Computed values

[r2SCAN] GdNi₃Al₉ in R32: bulk elastic modulus = 113 GPa
[r2SCAN] Sn3SeTe2 in P3m1, P3m1 order with 33% unlike pairs: energy relative to the P3̄m1 ordering with 33% unlike pairs = -7.021 meV/atom
[r2SCAN with HSE06 band edges] Zn4Se3S in R3m, N on S's site, in the growth that favours it most: formation energy (charge +1, Fermi level at VBM) = 3.12 eV, formation energy (charge 0, Fermi level at VBM) = 2.79 eV, formation energy (charge -1, Fermi level at VBM) = 2.90 eV
[PBEsol+DMFT] MgMnBi2S4Br2 in C2/m, As substituting for S (4-fold site), 1 in 12 (remark: not the ground state): largest lasting magnetic moment of any d shell in the paramagnetic regime = 4.801 μB, highest instantaneous on-site magnetic moment of the d electrons = 4.822 μB
[r2SCAN] Hf₂MnCo₅B₂ in P4/mbm: plasma frequency = 2.63 eV, RMS Fermi velocity = 3.27 ×10⁵ m/s, bulk resistivity × electron mean free path = 25.5 ×10⁻¹⁶ Ω m², lowest Drude plasma frequency = 1.92 eV, maximum Drude plasma frequency = 3.65 eV, electrical resistivity times electron mean free path (ρ·λ) for transport along the best axis = 14.7 ×10⁻¹⁶ Ω m²
[DD-PBE0] BaSr₂GaO₄F in I4/mcm: computed electronic band gap = 6.63 eV
[r2SCAN+rVV10] Cu₂InSnSe₄ in I4̄2m: abs(C_Q) for In = 57.9 MHz, highest-frequency In NQR line = 9.65 MHz, EFG V_zz (Sn) = 0.82 ×10²¹ V/m², EFG asymmetry parameter η at the Sn site = 0.00, EFG V_zz (Se) = -13.7 ×10²¹ V/m², EFG asymmetry parameter η at the Se site = 0.66
[r2SCAN] Hf₄Mn in I4/m: V/N = 19.7 Å3/atom